Computed values

GeBi4Te7 (P-3m1, #164)
functional: rev-vdW-DF2
unit cell volume: 400.2 Å³
number of atoms in the cell: 12

Ge5Si (P2/m)
functional: PBEsol
unit cell volume (Z = 2): 269.2 Å³